{"compound": "SrSb2O2S2", "space_group": "P-1", "method": "HSE06", "theoretical band gap [eV]": 1.81}
{"compound": "IrReB2", "space_group": "P-6m2", "method": "r2SCAN", "density [g/cm³]": 15.74, "cohesive energy [eV/atom]": 7.02, "states at Fermi level [per eV per atom]": 0.37}
{"compound": "MnKF6", "space_group": "C2/m", "method": "r2SCAN+U", "formation energy [eV per atom]": -2.39}
{"compound": "SnSSe", "space_group": "C2/m", "system": "nanosheet, thickness of 2 layers", "method": "LDA", "cleavage energy [J/m²]": 0.20}
{"compound": "VTaC2", "space_group": "P-3m1", "method": "r2SCAN", "lowest optical phonon at the zone centre (negative if imaginary) [cm⁻¹]": 128.2, "resistivity from phonons at 300 K (in the basal plane) [μΩ cm]": 43.03, "resistivity from phonons at 300 K (along c) [μΩ cm]": 19.71, "electron-phonon coupling constant λ": 0.564, "electrons' mean free path at 300 K [nm]": 3.545}
{"compound": "Ga2Pt2Y", "space_group": "I4/mmm", "system": "wavelength: 633, thickness: 10", "method": "PBE, for the best-conducting or the mean polarisation", "energy of the lowest plasmon for the best-conducting or the mean polarisation [eV]": 14.04}
{"compound": "Ta", "space_group": "Im-3m", "system": "+0.75% biaxial strain in the (001) plane", "method": "PBEsol", "resistivity times mean free path, ρλ (in the basal plane) [10⁻¹⁶ Ω m²]": 4.218, "resistivity times mean free path, ρλ (along c) [10⁻¹⁶ Ω m²]": 4.049, "energy relative to the unstrained cell [meV/atom]": 1.597, "mean in-plane stress, positive in tension [GPa]": 1.793}
{"compound": "rock-salt AgCl", "space_group": "Fm-3m", "system": "(001) facet, 21.8 Å slab", "experimental value": "bulk AgCl (NaCl structure, Fm-3m): band gap = 3.25 eV (indirect, at low temperature)", "method": "r2SCAN", "theoretical band gap [eV]": 1.47}
{"compound": "ScAuGe", "space_group": "P63mc", "method": "r2SCAN", "formation energy [eV per atom]": -0.79}
{"compound": "Sn2Cs2IBr5", "space_group": "P4/mbm", "method": "r2SCAN+rVV10", "density [g/cm³]": 4.38, "cohesive energy [eV/atom]": 3.04}
{"compound": "Pt5PaSi", "space_group": "P4/mmm", "method": "anisotropic Eliashberg theory in r2SCAN", "superconducting temperature by anisotropic Eliashberg theory in r2SCAN [K]": 0.7}
{"compound": "half-Heusler BiPtY", "method": "r2SCAN", "density [g/cm³]": 10.87, "energy above competing phases [meV/atom]": -173, "cohesive energy [eV/atom]": 5.20, "states at Fermi level [per eV per atom]": 0.01}